First-principles data

PBEsol run on V3Ir3Ge2Si in P-62m finished: unit cell volume (Z = 1) = 127.8 Å³
PET-MAD-S 1.6 (machine-learned potential) run on AgScInAl in Pmmm finished: unit cell volume = 77.44 Å³, number of atoms in the cell = 4